Calculated properties

A randomly mixed alloy of Ni2Hf0.75Ta0.25Al [Fm-3m, #225] was studied in r²SCAN, where its mixing energy equals -4.9 meV/atom, its Ω (regular solution model) equals -0.104 eV per shared site, its crystallographic density D_x equals 9.86 g/cm^3 and its excess volume relative to Vegard's law equals 0.1 %.

Within r²SCAN, Ag6In2Sn [P-1, #2] is found to have an electron occupation of the 4d subshell per silver atom of 9.8, a mean energy of the filled silver 4d states measured from the Fermi level of -5.16 eV, an electron occupation of the 5s subshell per indium atom of 1.3, a mean energy of the filled indium 5s states measured from the Fermi level of -5.90 eV, an electron occupation of the 5p subshell per indium atom of 2.5 and a mean energy of the filled indium 5p states measured from the Fermi level of -3.49 eV.

Cu3MnS4 [P-43m, #215] was studied in r²SCAN, where its distance between the nearest manganese and sulfur atoms equals 2.18 Å and its distance between the nearest copper and sulfur atoms equals 2.29 Å.

Within r²SCAN, PdTiZn2 [F-43m, #216] is found to have a bulk modulus B_0 of 144 GPa.

Within HSE06 + SOC, free carriers (electrons) in AgBr2Cs [Cmcm, #63] is found to have a maximum power factor divided by relaxation time at room temperature of 2.3 ×10¹⁰ W/(m K² s), a maximum power factor divided by relaxation time at 600 K of 6.3 ×10¹⁰ W/(m K² s) and a maximum power factor divided by relaxation time at 900 K of 11 ×10¹⁰ W/(m K² s).

Within r²SCAN, B2Cr2Ir [Immm, #71] is found to have a reflectivity at 450 nm of 56 %, a reflectivity at 550 nm of 55 %, a reflectivity at 633 nm of 53 % and a reflectivity at 650 nm of 52 %.

Within r2SCAN + SOC, positive charge carriers (holes) in perovskite potassium magnesium fluoride [Pm-3m, #221] is found to have a 300 K Seebeck coefficient when doped to 1e+18 carriers per cubic centimeter of 806 uV/K, a 300 K Seebeck coefficient when doped to 1e+19 carriers per cubic centimeter of 608 uV/K, a 300 K Seebeck coefficient when doped to 1e+20 carriers per cubic centimeter of 410 uV/K and a 300 K Seebeck coefficient when doped to 1e+21 carriers per cubic centimeter of 214 uV/K.

Li on Zn's site in ZnAl2O4 spinel [Fd-3m] was studied in r2SCAN with HSE06 band edges (remark: further charges may be stable), where its zero-phonon transition energy for electron capture by the q = 0 defect equals 4.78 eV, its Franck–Condon shift for electron capture at charge 0 equals 1.39 eV, its average phonon energy for electron capture in charge state 0 equals 74 meV, its lower-bound estimate of the Huang–Rhys parameter S for electron trapping in charge state 0 equals 18.8, its classical CC-diagram barrier to nonradiative electron trapping by a defect of charge 0 equals 2.05 eV and its emission peak energy for radiative electron capture in charge state 0 equals 3.38 eV.

O3PbRb2 [Pnma, #62] was studied in r²SCAN, where its shear modulus equals 18.2 GPa, its E equals 48.0 GPa, its Poisson ratio (ν) equals 0.32, its crystallographic density D_x equals 5.79 g/cm^3, its bulk modulus equals 43.1 GPa and its A_U equals 1.3. Experiment gives it a density of 5.84 g/cm³ (single crystal, X-ray density, X-ray diffraction).

Sr-site Co in cubic perovskite strontium metasilicate was studied in r2SCAN with HSE06 band edges (remark: further charges may be stable), where its zero-phonon transition energy for electron capture by the q = +1 defect equals 3.66 eV, its Franck–Condon shift for electron capture at charge +1 equals 1.70 eV, its average phonon energy for electron capture in charge state +1 equals 71 meV, its lower-bound estimate of the Huang–Rhys parameter S for electron trapping in charge state +1 equals 23.9 and its emission peak energy for radiative electron capture in charge state +1 equals 1.96 eV.

InPtSr3 [C2/m, #12] was studied in r²SCAN, where its N(E_F) with SOC equals 0.53 per eV per atom.

O4PtZr [I4_1md, #109] was studied in r²SCAN, where its hole effective mass (harmonic mean over directions) equals 1.581 m0.

AgIr2Sn4 [R-3m, #166] was studied in r²SCAN, where its real permittivity ε′ at 633 nm equals -1.7 and its dielectric loss factor ε″ at 633 nm wavelength equals 12.

NpS5Sr2Zn [Cmc2_1, #36] was studied in HSE06, where its calculated smallest direct gap equals 2.54 eV.

chalcopyrite CdSb2Si was studied in HSE06+D3, where its calculated E_g equals 1.2 eV.

Mg2Sc2Ti [I4/mmm, #139] was studied in r²SCAN, where its elastic stiffness C11 equals 110 GPa, its elastic stiffness C12 equals 1.8 GPa, its elastic stiffness C13 equals 47.4 GPa, its elastic stiffness C33 equals 68.6 GPa, its elastic stiffness C44 equals 62.9 GPa and its elastic stiffness C66 equals 17.2 GPa.

Within r2SCAN+rVV10, BeNa2Te2 [Ibam, #72] is found to have a ΔE(VB1–VB2) of 0.00 eV.

HfO8SrV2 [P-3m1, #164] was studied in r2SCAN+D3(BJ), where its softest optical mode frequency at q = 0 (negative if unstable) equals -50.18 cm⁻¹, its average ε_∞ equals 3.699, its static refractive index n(0) averaged over directions equals 1.923 and its birefringence n_∥ − n_⊥ relative to the optic axis equals -0.080.

Within r2SCAN+U+rVV10, Cl8CrNa2Tl [P2/m, #10] is found to have a density-of-states mass of conduction electrons of 0.61 m0, an effective density of states in the conduction band at room temperature of 1.2e+19 cm^-3, a spacing of the two lowest conduction bands in the spin channel of the CBM of 2.31 eV, a spin splitting between the conduction band edges of 0.30 eV, an effective mass of a hole (m*_h) of 6.0 m0 and a hole DOS effective mass of 6.7 m0.

Within LDA, CuPt-ordered InAlP2 [R3m] is found to have a volume of 23 Å3/atom.

CuFeMg14O16 [P4/mmm, #123] was studied in r2SCAN+U, where its formation energy from the elements equals -2.8 eV per atom.

Within r²SCAN, antifluorite magnesium germanide is found to have a total (electronic + ionic) dielectric constant of 19. Experiment gives it a static permittivity of 21.7.

tetragonal pentamolybdenum trisilicide [I4/mcm, #140] was studied in r²SCAN, where its plasma frequency along the a axis equals 3.5 eV and its ω_p (E ∥ c) equals 3.2 eV.

AlCTaZr [P-6m2, #187] was studied in r²SCAN, where its interband part of Im ε(ω) at a photon energy of 0.5 eV equals 25, its interband part of Im ε(ω) at a photon energy of 0.75 eV equals 29, its interband part of Im ε(ω) at a photon energy of 1 eV equals 39, its interband part of Im ε(ω) at a photon energy of 1.25 eV equals 31, its interband part of Im ε(ω) at a photon energy of 1.5 eV equals 21 and its interband part of Im ε(ω) at a photon energy of 2 eV equals 15.